Simulation summary

According to r2SCAN meta-GGA, SnLaC (space group P4/nmm) has a ρλ figure of merit for c-axis transport of 32.44 10⁻¹⁶ Ω m².
At the r2SCAN meta-GGA level, SnZnAu₂Sr (space group I4̄m2) shows a ρλ figure of merit for c-axis transport of 20.73 10⁻¹⁶ Ω m².
At the r2SCAN+rVV10 level, LaAgIn3 (space group I4mm) shows a ρλ figure of merit for c-axis transport of 74.89 10⁻¹⁶ Ω m².